## cubic Si(111) covered by WC-type MoP(10-10)
r2SCAN+rVV10 with HSE06 band edges results
remark: this method failed a lab check: a barrier's change between two metals on one substrate
E_c − E_F at the interface: 0.485 eV
E_F − E_v at the interface: 0.631 eV

## Fe2 Ga1 Ti3 in #123
MACE-MPA-0 (machine-learned potential) results
minimum optical phonon frequency ω_min at the Γ point (imaginary modes negative): 96.41 1/cm